Simulation summary

[r2SCAN meta-GGA] Ti5WOsB6 (C2/m): magnetic moment = 0.00 μB per formula unit
[r2SCAN meta-GGA] FeV2TeS5 (Cm) (remark: another spin order may be lower): magnetic moment = 2.01 μB per formula unit